Calculations on the rubidium scandium molybdenum oxide RbScMo2O8 (P-3m1) with DFT-r2SCAN yield a magnetic moment per formula unit of 0.00 μB.
Calculations on intermetallic RuCo8 (I4/mmm) with DFT-r2SCAN (remark: another spin order may be lower) yield a net magnetic moment of 15.99 μB per formula unit.
With DFT-r2SCAN, we obtain for intermetallic TiPdSn (P6_3/mmc) a net magnetic moment of 0.00 μB/formula unit.
Calculations on α-tristrontium phosphate (R-3m) with DFT-HSE06 yield a total spin moment of 0.00 μB/formula unit.
Calculations on LuVO4 (lutetium vanadate) (Cmcm) with DFT-r2SCAN yield a magnetic moment per formula unit of 0.00 μB.
Calculations on intermetallic MgMnIrPt (F-43m) with rMS-RPBEl (remark: not the ground state) yield a total magnetic moment of 4.25 μB per formula unit.
Calculations on Sc4SiS2 (C2/m) with DFT-r2SCAN yield a magnetic moment of 0.00 μB per formula unit.
Calculations on AlAs3Te6 (Cm) with HSEsol yield a total magnetic moment of 0.00 μB/formula unit.
With r²SCAN+rVV10, we obtain for intermetallic Ag3Co (I4/mmm) (remark: not the ground state) a magnetic moment per formula unit of 1.98 μB.
Calculations on KCa2Y2Mg2Co6Si6 (I4/mmm) with r²SCAN+rVV10 yield a total magnetic moment of 0.00 μB/formula unit.
With r²SCAN+rVV10, we obtain for the cesium tantalum tungsten sulfide CsTaW6S14 (P-6) a total spin moment per formula unit of 0.00 μB.
With DFT-r2SCAN, we obtain for IrNiBaKO6 (C2/m) (remark: the magnetic order is undecided) a total magnetic moment per formula unit of 0.00 μB.
With HSEsol, we obtain for the lithium chromium sulfide LiCrS2 (C2/m) a net moment per formula unit of 0.00 μB.
With DFT-r2SCAN, we obtain for D0a Ni3Nb a net magnetisation per formula unit of 0.00 μB.
Calculations on the titanium manganese ruthenium silicide TiMnRu2Si2 (P-3m1) with DFT-PBEsol yield a total magnetic moment per formula unit of 0.00 μB.
With DFT-r2SCAN, we obtain for Mg3In (R-3m) a total magnetic moment per formula unit of 0.00 μB.
Calculations on B2 ScCu (Pm-3m) with DFT-PBEsol yield a total spin moment of 0.00 μB/formula unit.
Calculations on intermetallic Rh4Ni (C2/m) with DFT-PBEsol (remark: another spin order may be lower) yield a net magnetic moment of 0.59 μB/formula unit.
With DFT-r2SCAN, we obtain for La2Ni3RhGe4 (P-4m2) a magnetic moment of 0.64 μB/formula unit.
With DFT-r2SCAN, we obtain for the rubidium scandium vanadium oxide RbScV2O7 (P2/c) a total spin moment of 0.00 μB/formula unit.
With HSE03, we obtain for U2N2S (P-3m1) (remark: other calculations of this phase find no net moment) a magnetic moment of 4.00 μB per formula unit.
With WC, we obtain for intermetallic MnFeNi6 (P4/mmm) a magnetic moment per formula unit of 9.80 μB.
With DFT-r2SCAN, we obtain for intermetallic LiMoIr6 (P-6m2) a magnetic moment per formula unit of 0.00 μB.
With DFT-PBEsol, we obtain for SnMnNP (P3m1) (remark: another spin order may be lower) a total magnetic moment of 1.90 μB/formula unit.